Computed values

## pyrochlore Gd2Sn2O7
DFT (r2SCAN) results
mean on-site interatomic force constant (IFC) for Gd: 184 N/m
mean on-site interatomic force constant (IFC) for Sn: 441 N/m
mean on-site interatomic force constant (IFC) for O: 202 N/m

## stannite CuZn2GaSe4 in I-42m
DFT (r2SCAN) results
largest component of the Pockels tensor: 2.94 pm/V
maximum n³r: 62.6 pm/V
maximum n³r/ε with ε along the applied field: 6.01 pm/V